Calculated properties

DFT-r2SCAN run on Cu2NbAl (P4/mmm, tetragonal) finished: energy above hull = 130 meV/atom, cohesive energy = 4.60 eV/atom, states at Fermi level = 0.60 per eV per atom, unenhanced Sommerfeld coefficient = 5.68 mJ/(mol K²), density = 7.43 g/cm³
r²SCAN, harmonic run on RhSn (P-62m) finished: ratio of the lowest phonon gap's upper edge to its lower (1 if there is no gap) by r2SCAN = 1, zero-point energy by r2SCAN = 27.2 meV per atom, vibrational entropy at 298 K by r2SCAN = 72.8 J/(mol K)